LaPd<sub>2</sub>Si (R-3m) by PW91 -> unit cell volume (hexagonal axes) 245.2 Å³, number of atoms in the cell 12
GeSb<sub>2</sub>Te<sub>4</sub> (R3m) by DFT-LDA -> unit cell volume (hexagonal axes, Z = 3) 635.9 Å³
Ge3As2Te6 (R-3m) by r2SCAN+rVV10 -> unit cell volume (hexagonal axes, 33 atoms) 893.6 Å³
CuMoF6 (R-3) by GGA-PBEsol -> volume of the conventional unit cell (hexagonal axes) 317.3 Å³, number of atoms in the cell 24
BaFe<sub>2</sub>As<sub>2</sub> (I4/mmm) by r²SCAN -> conventional cell volume 215.2 Å³, number of atoms in the cell 10
Rb<sub>3</sub>BP<sub>2</sub> (C2/c) by r2SCAN+rVV10 -> cell volume V (24 atoms) 762.7 Å³
La<sub>3</sub>CuO<sub>2</sub>S<sub>3</sub> (Pnma) by rev-vdW-DF2 -> unit cell volume 686.2 Å³, number of formula units Z 4
ZnCo2MnO4 (R-3m) by r2SCAN+U+rVV10 -> cell volume V (hexagonal axes, 24 atoms) 237.8 Å³, volume per atom 9.910 Å³
Ca<sub>2</sub>AgAu (Fm-3m) by GGA-PBEsol -> unit-cell volume 374.0 Å³, number of formula units Z 4
PbGa2Sb2O7 (R32) by r²SCAN -> volume of the conventional unit cell (hexagonal axes, Z = 3) 614.2 Å³
YSi2TaO8 (I-4m2) by GGA-PBEsol -> unit-cell volume 263.6 Å³, number of formula units Z 2
MgGa<sub>3</sub>N<sub>3</sub> (P3m1) by HSE -> cell volume V 81.13 Å³, number of formula units Z 1, volume per atom 11.59 Å³
Sr<sub>4</sub>BiTe<sub>2</sub>Br (I4/mmm) by optB88-vdW -> cell volume V (Z = 2) 592.4 Å³
ZrS<sub>2</sub> (P6<sub>3</sub>mc) by BEEF-vdW -> volume of the unit cell 149.3 Å³, number of formula units Z 2
Hf3N4 (I-43d) by r²SCAN -> volume of the conventional unit cell 427.6 Å³, number of atoms in the cell 28
Nb<sub>2</sub>MoRh (Fm-3m) by GGA-PBEsol -> unit cell volume 254.9 Å³, number of atoms in the cell 16
CaAu (Pnma) by GGA-PBE -> volume of the conventional unit cell (Z = 8) 412.3 Å³
Sn<sub>2</sub>Bi<sub>2</sub>Te<sub>5</sub> (Cm) by AM05 -> conventional cell volume (18 atoms) 614.0 Å³, volume per atom 34.11 Å³
SrMgCu<sub>2</sub>Ga<sub>2</sub> (P-3m1) by GGA-PBEsol -> volume of the conventional unit cell 114.6 Å³, number of formula units Z 1
SrZn<sub>3</sub>Ga (I4mm) by MACE-MPA-0 (machine-learned potential) -> unit cell volume (10 atoms) 210.0 Å³, volume per atom 21.00 Å³
AgLi<sub>2</sub>N (P4/mmm) by GGA-PBEsol -> conventional cell volume 62.47 Å³, number of atoms in the cell 4
Cd<sub>2</sub>AsCl (R3m) by r²SCAN -> unit-cell volume (hexagonal axes, Z = 3) 355.1 Å³
Li2InScSe3S (P1) by GGA-PBEsol -> cell volume 199.2 Å³, number of atoms in the cell 8, volume per atom 24.90 Å³
Ca<sub>2</sub>Mg<sub>2</sub>OF<sub>6</sub> (Fd-3m) by r²SCAN -> volume of the unit cell (88 atoms) 1081 Å³
BaPdO<sub>2</sub> (P4/mmm) by GGA-PBEsol -> unit cell volume 62.61 Å³, number of formula units Z 1
CoSb<sub>2</sub>O<sub>6</sub> (P-31m) by r²SCAN -> unit cell volume 104.0 Å³, number of formula units Z 1
MgSnSe (P3m1) by r2SCAN+rVV10 -> conventional cell volume (6 atoms) 177.5 Å³
Rb<sub>2</sub>CuRhF<sub>6</sub> (Fm-3m) by r²SCAN -> unit cell volume 573.6 Å³, number of formula units Z 4
Rb<sub>2</sub>TeI<sub>6</sub> (Fm-3m) by GGA-PBEsol -> unit cell volume (Z = 4) 1527 Å³, volume per atom 42.40 Å³
K<sub>2</sub>PdF<sub>4</sub> (C2/m) by r2SCANh -> unit-cell volume 239.0 Å³, number of atoms in the cell 14
BeCdHgSe<sub>3</sub> (P3m1) by r²SCAN -> cell volume V 149.6 Å³, number of formula units Z 1, volume per atom 24.94 Å³
Y<sub>2</sub>Pd<sub>4</sub>GaSn<sub>3</sub> (P-4m2) by r²SCAN -> cell volume V (Z = 1) 207.7 Å³